crystal, space group, method, remark, result
monoclinic ZrCuAgTe₃, "C2/m, #12", r²SCAN, -, cell volume V 645.8 Å³; number of formula units Z 4; volume per atom 26.91 Å³
Ga7N3As4, R3, HSE, -, "cell volume V (hexagonal axes, 42 atoms) 714.0 Å³"
monoclinic AlGaO₃, "Cm, #8", AM05, -, cell volume V (20 atoms) 201.4 Å³
monoclinic AuAg₂Sb₄, "C2/m, #12", DFT-LDA, -, cell volume V (14 atoms) 335.4 Å³
TaNbW2O8, Cmm2, r²SCAN, -, cell volume V 277.0 Å³; number of formula units Z 2
monoclinic CaP₅, "P2₁/m, #11", GGA-PBEsol, -, cell volume V (Z = 2) 230.2 Å³
TiRh, P4/mmm, BLYP, -, cell volume V 31.14 Å³; number of atoms in the cell 2
Ti3MoIr2, Cmmm, PET-MAD-S 1.6 (machine-learned potential), -, cell volume V (12 atoms) 181.6 Å³
orthorhombic PtY₂, "Pnma, #62", GGA-PBEsol, -, cell volume V (12 atoms) 291.1 Å³
BaSrCaSiCl2, Imm2, HSE, -, cell volume V (Z = 2) 392.9 Å³; volume per atom 32.74 Å³
rhombohedral IrLiGe₂O₆, "R3, #146", GGA-PBEsol, -, "cell volume V (hexagonal axes, Z = 3) 290.9 Å³"
orthorhombic ZnFe₁₄Ge, "Cmmm, #65", r²SCAN, -, cell volume V 382.4 Å³; number of formula units Z 2
tetragonal Al₃InAs₄, "I4/mmm, #139", r²SCAN, -, cell volume V 312.7 Å³; number of formula units Z 2
monoclinic Zn₃Ti₄Y₂N₃, "C2/c, #15", r²SCAN, -, cell volume V (Z = 4) 690.2 Å³
rhombohedral Ag₂₄OS₇F₈, "R3, #146", r²SCAN, -, cell volume V (hexagonal axes) 2122 Å³; number of formula units Z 3
trigonal Al₃InN₂As₂, "P3m1, #156", r²SCAN, -, cell volume V 139.5 Å³; number of atoms in the cell 8; volume per atom 17.44 Å³
rhombohedral Sn₄P₃ (tetratin triphosphide), "R-3m, #166", optB86b-vdW, -, cell volume V (hexagonal axes) 490.6 Å³; number of formula units Z 3; volume per atom 23.36 Å³
orthorhombic LuTaO₄ (lutetium orthotantalate), "Cmmm, #65", GGA-PBEsol, doubtful, cell volume V (Z = 2) 150.7 Å³
Cu2CdTiTe4, I-42m, GGA-PBEsol, -, cell volume V (Z = 2) 449.5 Å³; volume per atom 28.09 Å³
alpha-tungsten silicide, -, GGA-PBE, -, cell volume V (6 atoms) 82.06 Å³
tetragonal K₂PtBr₄ (potassium bromoplatinite), "P4/mmm, #123", GGA-PBE, -, cell volume V (7 atoms) 252.1 Å³
ZnSeO3·H2O, Cc, r²SCAN+rVV10, -, cell volume V (Z = 4) 347.5 Å³
trigonal Al₄B₂As₃Sb₃, "P3m1, #156", r²SCAN, -, cell volume V 277.0 Å³; number of formula units Z 1; volume per atom 23.08 Å³
rhombohedral Cu₆Ni, "R-3, #148", EAM (force field), -, cell volume V (hexagonal axes) 245.8 Å³; number of atoms in the cell 21